Formula & Symmetry & Method & Remark & Result \\
\hline
CdTl2I2Cl2 & I4/mmm, tetragonal & r2SCAN+rVV10 & - & unit-cell volume 462.6 Å³; number of formula units Z 2; volume per atom 33.04 Å³ \\
strontium hafnate & P4mm, tetragonal & PET-OMAD-S (machine-learned potential) & - & unit-cell volume (5 atoms) 68.92 Å³ \\
Fe2Pd8Au & Immm & r²SCAN & - & unit-cell volume 335.5 Å³; number of atoms in the cell 22 \\
CaBi2 & Cmcm & PBEsol & - & unit-cell volume 358.4 Å³; number of atoms in the cell 12 \\
gallium scandium nitride (GaScN2) & P3m1, trigonal & PET-OMAD-S (machine-learned potential) & - & unit-cell volume 51.07 Å³; number of formula units Z 1; volume per atom 12.77 Å³ \\
Ga6P2As3Sb & P-4m2 & HSE06 & - & unit-cell volume 275.7 Å³; number of atoms in the cell 12; volume per atom 22.98 Å³ \\
KCu2NbS4 & Ama2 & r2SCAN+rVV10 & - & unit-cell volume (Z = 4) 729.0 Å³; volume per atom 22.78 Å³ \\
Ga6PAs5 & P3m1, trigonal & MACE-MPA-0 (machine-learned potential) & - & unit-cell volume 278.7 Å³; number of formula units Z 1 \\
VNb2TaO8 & Imm2 & MACE-MPA-0 (machine-learned potential) & not the ground state & unit-cell volume (24 atoms) 290.8 Å³ \\
PtAl3 intermetallic & P63/mmc, hexagonal & TM & - & unit-cell volume 124.9 Å³; number of atoms in the cell 8; volume per atom 15.61 Å³ \\
indium gallium nitride (InGa5N4) & Cm, monoclinic & r²SCAN & - & unit-cell volume 2173 Å³; number of formula units Z 16 \\
magnesium scandium selenide (MgScSe2) & R-3m, rhombohedral & LDA & - & unit-cell volume (hexagonal axes) 232.2 Å³; number of atoms in the cell 12; volume per atom 19.35 Å³ \\